DFT results

r2SCAN (on a learned potential's structures, which DFT didn't relax again where its forces were small, with any size correction from that potential's own relaxations) predicts that NaGdMgWO6 (space group P21) has a migration barrier for interstitial H along the easiest path of 0.526 eV.